First-principles data

[DFT-PBEsol] GdPtP [P-6m2]: unit cell volume (3 atoms) = 56.61 Å³, volume per atom = 18.87 Å³
[PET-OMat-S (machine-learned potential)] Nb2WTiC4 [Cm]: conventional cell volume = 179.1 Å³, number of formula units Z = 2
[DFT (LDA)] SrCd2As2 [P-3m1]: volume of the unit cell (Z = 1) = 119.5 Å³
[SevenNet-l3i5 (machine-learned potential)] In8N7As [Cm]: unit-cell volume (32 atoms) = 557.5 Å³
[r2SCAN+rVV10] Tl2ZnGeSe4 [I-42m]: unit cell volume = 412.6 Å³, number of formula units Z = 2
[DFT-r2SCAN] LiPtRhO4 [Imma]: volume of the unit cell = 317.2 Å³, number of formula units Z = 4
[SevenNet-l3i5+D3(BJ) (machine-learned potential)] SrTiO3 [Amm2]: volume of the conventional unit cell (Z = 2) = 120.4 Å³
[SevenNet-0 (machine-learned potential)] Li3ZnSn [R3m]: unit cell volume (hexagonal axes, 15 atoms) = 255.0 Å³
[DFT-PBEsol] Ca3NAs [Pm-3m]: unit cell volume = 104.8 Å³, number of atoms in the cell = 5, volume per atom = 20.95 Å³
[PET-OMAD-S (machine-learned potential)] In2Al2N3As [Cm]: unit cell volume (Z = 2) = 244.7 Å³
[DFT (LDA)] Mg4TlAg3 [Im-3m]: unit cell volume = 289.7 Å³, number of formula units Z = 2
[DFT-HSE06] Ba4Mg2PtAuSn4 [Imm2]: unit cell volume = 800.0 Å³, number of formula units Z = 2
[r2SCAN+D3(BJ)] Pt5PdTe4S8 [P1]: unit-cell volume = 382.4 Å³, number of formula units Z = 1
[LDA+U] stannite Cu2CdSnS4 [I-42m]: cell volume = 323.9 Å³, number of atoms in the cell = 16
[DFT-PBE] NaYGeO4 [Cmcm]: conventional cell volume (Z = 4) = 388.1 Å³, volume per atom = 13.86 Å³
[r2SCAN+rVV10] CaBi2O(BO3)2 [Pnma]: volume of the unit cell (48 atoms) = 600.5 Å³, volume per atom = 12.51 Å³